First-principles data

r2SCAN+rVV10 predicts that Na3Sc2TiTe6 [#12] has an E(VB) − E(VB−1) in the spin channel of the valence-band maximum of 0.17 eV. DFT (r2SCAN) gives Ba3Zn2Al4 [#187] a ρλ product along the least favorable axis of 233 ×10⁻¹⁶ Ω m² and a spin polarization P of the electric current of -4 %.